Computed values

Calculations on ZrTiC (space group No. 160) with r²SCAN yield a density of states N(E) averaged over approximately E_F ± 0.2 eV of 0.572 states/eV per atom and a mean carrier speed at the Fermi energy of 3.240 10⁵ m/s.
With PW91, we obtain for LiPt (space group P-6m2) (remark: doubtful) a density of states N(E) averaged over approximately E_F ± 0.2 eV of 0.297 states/eV per atom.